At the PET-OMAD-S+D3(BJ) (machine-learned potential) level, a sheet of NbS2Cl2 (C2/m) (number of layers: 1) shows a cleavage energy of 0.4 J/m2.
At the r2SCAN+rVV10 level, a sheet of PbSnS2 (Amm2) (2-layer) shows a cleavage energy of 0.6 J/m2.
At the PET-MAD-S 1.6+D3(BJ) (machine-learned potential) level, a sheet of AgBiOCl2 (Cmcm) (2-layer) shows a cleavage energy of 0.9 J/m2.
At the r2SCAN+rVV10 level, a sheet of rhombohedral graphite (C) (R-3m) (3-layer) shows a cleavage energy of 0.4 J/m2.
At the PBE+D3(BJ) level, a sheet of Mn2FeO6 (Cmce) (2 layers) (remark: not the ground state) shows a cleavage energy of 0.2 J/m2.
At the r2SCAN+rVV10 level, a sheet of GeSn2S3Se3 (Cm) (1 layer) shows a cleavage energy of 0.3 J/m2.
At the LDA level, a sheet of ScSbSe2Te (R3m) (3 layers) shows a cleavage energy of 0.5 J/m2.
According to rev-vdW-DF2, a sheet of BaPbSn2F8 (C2/m) (number of layers: 1) has a cleavage energy of 0.3 J/m2.